Simulation summary

At the r2SCAN + spin-orbit coupling level, hole-type charge carriers in BaZnAs<sub>2</sub>O<sub>7</sub> (space group P2<sub>1</sub>/c) (remark: The holes are so heavy that they may hop rather than move in bands, which the calculation assumes) shows a largest ratio of power factor to scattering time at 300 K of 4.0 ×10¹⁰ W/(m K² s), a largest ratio of power factor to scattering time at 600 K of 4.5 ×10¹⁰ W/(m K² s) and a largest ratio of power factor to scattering time at 900 K of 4.5 ×10¹⁰ W/(m K² s).
According to r2SCAN + spin-orbit coupling, hole-type charge carriers in KSn(SO<sub>4</sub>)F (space group P-1) has a largest ratio of power factor to scattering time at 300 K of 5.9 ×10¹⁰ W/(m K² s), a largest ratio of power factor to scattering time at 600 K of 15 ×10¹⁰ W/(m K² s) and a largest ratio of power factor to scattering time at 900 K of 21 ×10¹⁰ W/(m K² s).
At the HSE06 + spin-orbit coupling level, electron transport in Tl<sub>2</sub>TeBr<sub>6</sub> (space group P4/mnc) shows a largest ratio of power factor to scattering time at 300 K of 7.3 ×10¹⁰ W/(m K² s), a largest ratio of power factor to scattering time at 600 K of 18 ×10¹⁰ W/(m K² s) and a largest ratio of power factor to scattering time at 900 K of 24 ×10¹⁰ W/(m K² s).
According to r2SCAN + spin-orbit coupling, electrons in SrCu2GeSe4 (space group Ama2) (remark: The undoped crystal's own electrons and holes change the coefficient by 10 μV/K or more up to 10¹⁸ per cm³ at 900 K, and the second set's often at heavier doping and lower temperature too. Those values hang on the gap, and on giving electrons and holes the same relaxation time. r2SCAN usually makes a gap too narrow. HSE06 gives these bands a gap of 1.70 eV) has a largest ratio of power factor to scattering time at 300 K of 7.5 ×10¹⁰ W/(m K² s), a largest ratio of power factor to scattering time at 600 K of 19 ×10¹⁰ W/(m K² s) and a largest ratio of power factor to scattering time at 900 K of 27 ×10¹⁰ W/(m K² s).
At the HSE06 + spin-orbit coupling level, hole-type charge carriers in monteponite (CdO) shows a largest ratio of power factor to scattering time at 300 K of 100 ×10¹⁰ W/(m K² s), a largest ratio of power factor to scattering time at 600 K of 200 ×10¹⁰ W/(m K² s) and a largest ratio of power factor to scattering time at 900 K of 250 ×10¹⁰ W/(m K² s).
According to HSE06 + spin-orbit coupling, hole-type charge carriers in Ba<sub>3</sub>Nb<sub>6</sub>Si<sub>4</sub>O<sub>26</sub> (space group P-62m) (remark: The holes are so heavy that they may hop rather than move in bands, which the calculation assumes) has a largest ratio of power factor to scattering time at 300 K of 13 ×10¹⁰ W/(m K² s), a largest ratio of power factor to scattering time at 600 K of 13 ×10¹⁰ W/(m K² s) and a largest ratio of power factor to scattering time at 900 K of 12 ×10¹⁰ W/(m K² s).
At the r2SCAN + spin-orbit coupling level, hole-type charge carriers in HfIr<sub>3</sub>B<sub>4</sub> (space group P6<sub>3</sub>/m) (remark: The undoped crystal's own electrons and holes change the coefficient by 10 μV/K or more up to 10²¹ per cm³ at 300 K, up to 10²¹ at 600 K and up to 10²¹ at 900 K, and the second set's often at heavier doping and lower temperature too. Those values, of which some even have their sign reversed, hang on the overlap, and on giving electrons and holes the same relaxation time. r2SCAN can close a real gap. HSE06 gives these bands no gap) shows a largest ratio of power factor to scattering time at 300 K of 0.0019 ×10¹⁰ W/(m K² s), a largest ratio of power factor to scattering time at 600 K of 0.035 ×10¹⁰ W/(m K² s) and a largest ratio of power factor to scattering time at 900 K of 6.3e-06 ×10¹⁰ W/(m K² s).
According to HSE06 + spin-orbit coupling, hole-type charge carriers in ZrSnTe<sub>4</sub> (space group Cmc2<sub>1</sub>) has a largest ratio of power factor to scattering time at 300 K of 2.6 ×10¹⁰ W/(m K² s), a largest ratio of power factor to scattering time at 600 K of 6.9 ×10¹⁰ W/(m K² s) and a largest ratio of power factor to scattering time at 900 K of 12 ×10¹⁰ W/(m K² s).